A random alloy of ZnSi0.75Ge0.25N2 (Pna21) was studied in HSE06, where its calculated band gap with spin-orbit coupling equals 4.57 eV, its calculated least direct gap equals 4.68 eV and its calculated gap bowing equals 0.19 eV.
Within r2SCAN+U+rVV10, monoclinic CoIF2 (C2/m, no. 12) is found to have a calculated band gap with spin-orbit coupling of 0.00 eV.
monoclinic Sn2Ba2Sb3 (C2/m, no. 12) was studied in HSE06, where its calculated band gap with spin-orbit coupling equals 0.00 eV.
La2ZnSn2 (C2/m) was studied in HSE06, where its calculated band gap with spin-orbit coupling equals 0.00 eV.
Within r²SCAN, TiAu6Al2 (Fmmm) is found to have a calculated band gap with spin-orbit coupling of 0.00 eV.
Within HSE06, AgCdSb (F-43m) is found to have a calculated band gap with spin-orbit coupling of 0.00 eV.
tetragonal Mn3NbTa2 (P4/mmm, no. 123) was studied in r²SCAN, where its calculated band gap with spin-orbit coupling equals 0.00 eV.
monoclinic ScAg2Te3 (C2/m, no. 12) was studied in HSE06, where its calculated band gap with spin-orbit coupling equals 0.00 eV.
Within HSE06, monoclinic PtY4Se2S (P2/m, no. 10) is found to have a calculated band gap with spin-orbit coupling of 0.00 eV.
tetragonal Cu2SrSb2O4Se2 (I4/mmm, no. 139) was studied in HSE06, where its calculated band gap with spin-orbit coupling equals 0.00 eV.
Within HSE06, a random alloy of Sr3Si0.75Ge0.25O (Pnma, no. 62) is found to have a calculated band gap with spin-orbit coupling of 0.67 eV, a calculated gap bowing of 0.07 eV and a bowing with spin-orbit coupling of 0.12 eV.
TaPtS5 (Cmcm) was studied in HSE06, where its calculated band gap with spin-orbit coupling equals 0.00 eV.